Computed values

Task: estimate the r2SCAN meta-GGA result for SrCu₂O₂ (space group I4₁/amd, #141).
Answer: distance to the next valence band 0.00 eV

Q: What does r2SCAN meta-GGA give for NaLiY2S4 (space group Imma)?
A: The distance to the next valence band is 0.00 eV.

Q: What does r2SCAN meta-GGA give for KAcO₂ (space group R3̄m, #166)?
A: The distance to the next valence band is 0.03 eV.

Task: estimate the r2SCAN meta-GGA result for PmCuMgSe3 (space group P21/m).
Answer: distance to the next valence band 0.18 eV

Q: What does r2SCAN meta-GGA give for gallium phosphite (space group P6₃/m, #176)?
A: The distance to the next valence band is 0.00 eV.

Q: What does r²SCAN+rVV10 give for Y₃In₃HfSe₈ (space group R3̄m, #166)?
A: The distance to the next valence band is 0.78 eV.

Q: What does r2SCAN meta-GGA give for Ba₃Ca₂Ge₂N₆ (space group C2/c, #15)?
A: The distance to the next valence band is 0.07 eV.

Q: What does r²SCAN+U give for K2NaCo(NO2)6 (space group Fm-3)?
A: The distance to the next valence band is 0.00 eV.

Q: What does r2SCAN meta-GGA give for LiB₆C (space group Amm2, #38)?
A: The distance to the next valence band is 0.10 eV.

Task: estimate the r2SCAN meta-GGA result for Ba4Ta2WO12 (space group R3m).
Answer: distance to the next valence band 0.00 eV

Q: What does r²SCAN+rVV10 give for C14H8Br2S2 (space group C2/c)?
A: The distance to the next valence band is 0.03 eV.

Q: What does r²SCAN+rVV10 give for CsIrTe2 (space group R3m)?
A: The distance to the next valence band is 0.18 eV.